Simulation summary

Calculations on NaLiS2 in P6_3/mmc, No. 194 with DFT (LDA) yield a unit cell volume of 143.0 Å³ and a number of formula units Z of 2.
Calculations on Sr8ZnMn3Ge8O4S24 in I-4, No. 82 with DFT-r2SCAN yield a unit cell volume (Z = 2) of 2251 Å³.
With DFT (LDA), we obtain for In2Ga2AlSb5 in Imm2, No. 44 a unit cell volume (20 atoms) of 602.9 Å³.
Calculations on Cd3HgSe4 in R3m, No. 160 with PET-MAD-S 1.6 (machine-learned potential) yield a unit cell volume (hexagonal axes, 24 atoms) of 698.2 Å³.
Calculations on FeHfNS2 in P321, No. 150 with r2SCAN+rVV10 yield a unit cell volume of 942.0 Å³, a number of formula units Z of 12 and a volume per atom of 15.70 Å³.
Calculations on rock-salt LaSe with DFT (LDA) yield a unit cell volume (Z = 4) of 213.6 Å³.
Calculations on Mg2CuSn in P21/m with DFT-r2SCAN yield a unit cell volume (8 atoms) of 156.5 Å³ and a volume per atom of 19.56 Å³.
Calculations on AuCuGa2Te4 in I-42m with DFT-PBEsol yield a unit cell volume of 450.3 Å³, a number of formula units Z of 2 and a volume per atom of 28.14 Å³.
With HSE06+D3, we obtain for ScPS4 in P-1, No. 2 a unit cell volume (Z = 2) of 269.9 Å³.
With SOGGA, we obtain for ZnCd5S2Te4 in P3m1 a unit cell volume of 354.1 Å³, a number of formula units Z of 1 and a volume per atom of 29.51 Å³.
Calculations on CdHgTe2 in R3m, No. 160 with PET-OMat-S (machine-learned potential) yield a unit cell volume (hexagonal axes, 24 atoms) of 881.0 Å³.
Calculations on RaCl2 in Pnma, No. 62 with r2SCAN+rVV10 yield a unit cell volume of 373.0 Å³, a number of formula units Z of 4 and a volume per atom of 31.08 Å³.
With HISS, we obtain for TaWN2 in Pc a unit cell volume of 82.01 Å³ and a number of atoms in the cell of 8.
With DFT-r2SCAN, we obtain for HfTaV2O6 in R3 a unit cell volume (hexagonal axes, 30 atoms) of 340.2 Å³ and a volume per atom of 11.34 Å³.
With r2SCAN+rVV10, we obtain for C14H26N2O8 in C2, No. 5 a unit cell volume (Z = 2) of 818.0 Å³ and a volume per atom of 8.180 Å³.
With DFT-r2SCAN, we obtain for TiCu2Al in P4mm a unit cell volume (4 atoms) of 54.30 Å³.